First-principles data

Compound	Space group	Method	Result
Hf5MnRh4	P4/mmm	r2SCAN	cell volume V (10 atoms) 168.5 Å³; volume per atom 16.85 Å³
Rb2AgMoF6	Fm-3m	PBE	cell volume V 734.0 Å³; number of atoms in the cell 40
AuPdSn2	P-3m1	PET-MAD-S 1.6 (machine-learned potential)	cell volume V 85.58 Å³; number of formula units Z 1; volume per atom 21.39 Å³
ordered Mg0.5Zn0.5	Pm-3m	LDA	cell volume V 32.53 Å³; number of atoms in the cell 2
LiCuF4	I41md	r2SCAN	cell volume V (24 atoms) 242.2 Å³
MgS2	P63/mmc	r2SCAN	cell volume V 123.0 Å³; number of atoms in the cell 6
CuHg2AlS4	I-42m	PBEsol	cell volume V 342.5 Å³; number of atoms in the cell 16; volume per atom 21.40 Å³
SrZnGaN	P4/nmm	PBEsol	cell volume V 142.1 Å³; number of atoms in the cell 8; volume per atom 17.76 Å³